Computed values

Crystal  Symmetry  Method  V/N [Å3/atom]
NaSrInBr<sub>6</sub>  P-31c  r²SCAN+rVV10  32.2
potassium trithiostannate  P-1  r²SCAN+rVV10  29.2